Calculated properties

Formula, Symmetry, Method, Result
Sr3CrN3, P63/m, r2SCAN meta-GGA, cell volume V (14 atoms) 273.7 Å³
WC-type HfS, P-6m2, r2SCAN meta-GGA, conventional cell volume 34.24 Å³; number of formula units Z 1; volume per atom 17.12 Å³
PtCoGa, P-1, GGA-PBEsol, volume of the unit cell 78.50 Å³; number of formula units Z 2
Cu1 Na1 O2, C2/m, r2SCAN+D3(BJ)-ATM, unit cell volume (8 atoms) 89.39 Å³